First-principles data

| compound | space group | theory | result |
|---|---|---|---|
| Mg2GaSbN4 | P2/c | r2SCAN+rVV10 | unit cell volume (Z = 2) 165.8 Å³ |
| Cs2AgTaS4 | Fddd | r²SCAN | cell volume V (Z = 8) 2132 Å³ |
| Cs2SnCl4IBr | I4mm | PET-OMAD-S (machine-learned potential) | unit cell volume 608.1 Å³; number of formula units Z 2 |
| MoPd3 | Pm-3m | PBEsol | volume of the conventional unit cell (Z = 1) 58.92 Å³; volume per atom 14.73 Å³ |
| Hf35TlSn3GeC28Sb10 | R3 | r²SCAN | cell volume (hexagonal axes, 234 atoms) 4172 Å³; volume per atom 17.83 Å³ |
| CuNb2AsS2 | P-3m1 | r²SCAN | unit cell volume (6 atoms) 107.9 Å³; volume per atom 17.99 Å³ |
| SnReSe2Te2 | Pm | rev-vdW-DF2 | conventional cell volume 153.3 Å³; number of atoms in the cell 6; volume per atom 25.54 Å³ |
| AgMgPS4 | Pna21 | r2SCAN+rVV10 | unit-cell volume (Z = 4) 598.9 Å³ |
| Ga2AlN3 | Imm2 | r²SCAN | conventional cell volume (Z = 2) 132.6 Å³ |
| cobaltite (cobalt arsenide sulfide) | - | PBE | cell volume 173.9 Å³; number of atoms in the cell 12 |
| VSnS4 | C2/m | r2SCAN+D3(BJ) | unit cell volume (Z = 2) 246.2 Å³ |
| LaAgPb2 | P4/nmm | PET-OMAD-S (machine-learned potential) | volume of the unit cell (Z = 2) 213.7 Å³ |
| Mo2Mn3Co | R-3m | SG4 | unit cell volume (hexagonal axes, 18 atoms) 214.0 Å³; volume per atom 11.89 Å³ |
| WMo | Cmm2 | EAM (force field) | unit-cell volume 253.0 Å³; number of atoms in the cell 16; volume per atom 15.81 Å³ |
| VPbO2 | R-3m | HISS | unit cell volume (hexagonal axes, Z = 3) 171.4 Å³ |
| cadmium dibromide | R-3m | r2SCAN+rVV10 | cell volume (hexagonal axes) 517.3 Å³; number of atoms in the cell 18 |
| distrontium stannate | P21/m | MS-B86bl | cell volume 263.2 Å³; number of formula units Z 2 |
| CsIn4I5 | R-3m | r²SCAN | unit cell volume (hexagonal axes) 1364 Å³; number of formula units Z 3; volume per atom 45.45 Å³ |
| CoRh4Ga5 | P4/mmm | r²SCAN | cell volume V 132.1 Å³; number of formula units Z 1 |
| HfTaCo | Fmmm | r²SCAN | cell volume V (Z = 8) 391.4 Å³ |
| MoCoGaC | P-3m1 | HSE06 | unit cell volume 92.26 Å³; number of atoms in the cell 8 |
| lead(II) titanate | Amm2 | PBE | cell volume V 130.9 Å³; number of atoms in the cell 10 |
| Nb12Pt2AgAl | P2/m | PBE | conventional cell volume 280.8 Å³; number of formula units Z 1 |
| RuRh | R-3m | r²SCAN | unit cell volume (hexagonal axes, 6 atoms) 81.63 Å³; volume per atom 13.61 Å³ |